{"formula": "Ta₃Mo₃C", "sg": "No. 123", "xc": "r2SCAN", "enthalpy of formation [eV/atom]": -0.3}
{"formula": "Ni₂InGeO₆", "sg": "No. 1", "xc": "r2SCAN+U", "enthalpy of formation [eV/atom]": -1.5}
{"formula": "RbCr₅O₈", "sg": "No. 12", "xc": "r2SCAN+U", "enthalpy of formation [eV/atom]": -2.3}
{"formula": "CrFe₄Pd", "sg": "No. 216", "xc": "r2SCAN+rVV10", "enthalpy of formation [eV/atom]": 0.2}
{"formula": "CoCu₂Sn₂", "sg": "No. 187", "xc": "SOGGA", "enthalpy of formation [eV/atom]": -0.1}
{"formula": "Rb3Np2PuSe6", "sg": "C2/m", "xc": "r2SCAN+rVV10", "enthalpy of formation [eV/atom]": -1.8}
{"formula": "Ni5CuIn2", "sg": "R-3m", "xc": "LDA", "remark": "doubtful: it includes the strain energy of another functional's geometry", "enthalpy of formation [eV/atom]": 0.0}
{"formula": "ZnZrIrNi", "sg": "No. 216", "xc": "r2SCAN", "enthalpy of formation [eV/atom]": -0.6}